| compound | space group | method | distance to the next conduction band [eV] | hole mass [m_e] | hole density of states mass [m_e] | effective density of valence states at 300 K [per cm³] |
|---|---|---|---|---|---|---|
| Ca$_{4}$PrO$_{10}$B$_{3}$ | Cm | r2SCAN | 0.23 | 2.8 | 2.8 | 1.2e+20 |